| Crystal | Symmetry | Functional | Result |
|---|---|---|---|
| Ra₂TlSbO₆ | Fm3̄m | DFT-r2SCAN | interband ε2 (0.5 eV) 1.5; interband ε2 (0.75 eV) 2.1; interband ε2 (1 eV) 1.8; interband ε2 (1.25 eV) 1.6; interband ε2 (1.5 eV) 1.5; interband ε2 (2 eV) 1.3 |
| Cu₂ScP₂ | P3̄m1 | DFT-r2SCAN | interband ε2 (3 eV) 12; interband ε2 (5 eV) 6.3 |